Calculated properties

Ba2AgPuO6 in C2/m | r²SCAN | conventional cell volume 320.0 Å³ | number of atoms in the cell 20 | volume per atom 16.00 Å³
hafnium(III) nitride in P-62m | SOGGA | unit cell volume (Z = 3) 74.14 Å³